Formula & Space group & Theory & Remark & Result \\
\hline
Rb$_2$CaCl$_2$Br$_2$ & #139 & SCAN+rVV10 & - & conventional cell volume (Z = 2) 481.1 Å³ \\
L12 TiPt$_3$ & #221 & CHGNet 0.3.0 (machine-learned potential) & - & conventional cell volume (4 atoms) 61.71 Å³ \\
NbV$_3$Re$_4$ & #139 & r2SCAN meta-GGA & - & conventional cell volume (Z = 2) 230.9 Å³; volume per atom 14.43 Å³ \\
K$_2$AgVS$_4$ & #70 & rev-vdW-DF2 & - & conventional cell volume 1624 Å³; number of formula units Z 8 \\
Co$_4$C$_2$AsCl & #187 & DFT (PBEsol) & - & conventional cell volume 84.49 Å³; number of atoms in the cell 8 \\
Ta$_2$NiSi$_2$ & #127 & optB88-vdW & - & conventional cell volume 144.9 Å³; number of formula units Z 2; volume per atom 14.49 Å³ \\
Bi2Se2S & R-3m & r2SCAN meta-GGA & - & conventional cell volume (hexagonal axes, 15 atoms) 438.6 Å³ \\
Mn$_2$GaSi & #123 & r2SCAN meta-GGA & - & conventional cell volume 208.8 Å³; number of formula units Z 4 \\
Pb$_3$ZnSn$_2$Te$_6$ & #38 & HSE06 hybrid DFT & - & conventional cell volume 781.5 Å³; number of atoms in the cell 24; volume per atom 32.56 Å³ \\
Au$_2$Ag$_3$ & #12 & MACE-MPA-0 (machine-learned potential) & - & conventional cell volume (10 atoms) 179.8 Å³; volume per atom 17.98 Å³ \\
B4 C16 Hg1 Mg1 N16 & P-3m1, No. 164 & HSE06+D3 & - & conventional cell volume 606.5 Å³; number of formula units Z 1 \\
CsRbPdTeO$_5$ & #59 & r2SCAN meta-GGA & - & conventional cell volume 609.5 Å³; number of atoms in the cell 36; volume per atom 16.93 Å³ \\
BaHf2O6Sr & P4/mmm & r2SCAN meta-GGA & - & conventional cell volume 141.3 Å³; number of formula units Z 1 \\
Cu$_2$CoSiO$_5$ & #12 & DFT (PBEsol) & doubtful & conventional cell volume (36 atoms) 400.1 Å³ \\
AgCd$_2$AlS$_4$ & #40 & r2SCAN meta-GGA & - & conventional cell volume 746.5 Å³; number of formula units Z 4 \\
FeThS$_3$ & #63 & r2SCAN meta-GGA & - & conventional cell volume 399.2 Å³; number of formula units Z 4 \\
HoMn$_2$ & #194 & r2SCAN meta-GGA & - & conventional cell volume 236.2 Å³; number of formula units Z 4; volume per atom 19.68 Å³ \\
NaAgGa$_2$Te$_4$ & #82 & r2SCAN meta-GGA & - & conventional cell volume 516.5 Å³; number of formula units Z 2 \\
BeCu$_2$SnTe$_4$ & #121 & DFT (PBEsol) & - & conventional cell volume 421.2 Å³; number of atoms in the cell 16 \\
KFeSSe & Cc & DFT (PBEsol) & not the ground state & conventional cell volume (Z = 4) 383.8 Å³ \\
FeOCl & #31 & r2SCAN+rVV10 & - & conventional cell volume (Z = 2) 105.6 Å³ \\
ScHf4Rh5 & P4/mmm & DFT (PBEsol) & - & conventional cell volume (Z = 1) 168.0 Å³ \\
TaNiGe & P-62m & DFT-LDA & - & conventional cell volume (9 atoms) 122.6 Å³ \\
Mn$_3$Ni & #139 & MEAM (force field) & - & conventional cell volume 96.95 Å³; number of formula units Z 2; volume per atom 12.12 Å³ \\
LaLu$_3$O$_4$F$_4$ & #44 & SevenNet-0 (machine-learned potential) & - & conventional cell volume 326.5 Å³; number of atoms in the cell 24 \\
A15 V3Ge & Pm-3n & DFT (PBE) & - & conventional cell volume (8 atoms) 108.2 Å³ \\
Ti$_2$FeNi & #123 & r2SCAN meta-GGA & - & conventional cell volume (4 atoms) 53.28 Å³; volume per atom 13.32 Å³ \\
LiAgAl$_2$Se$_4$ & #121 & HSE03 & - & conventional cell volume (16 atoms) 380.7 Å³ \\
InSnBr$_3$ & #12 & r2SCAN+SOC & - & conventional cell volume (20 atoms) 724.8 Å³ \\
IrNi$_2$Cu & #47 & DFT (PBEsol) & - & conventional cell volume 46.63 Å³; number of atoms in the cell 4 \\
MgLu3N & Pm-3m & PBEsol+SOC & - & conventional cell volume (Z = 1) 102.7 Å³ \\
YAg$_2$ & #139 & r2SCAN meta-GGA & - & conventional cell volume 127.4 Å³; number of atoms in the cell 6; volume per atom 21.24 Å³ \\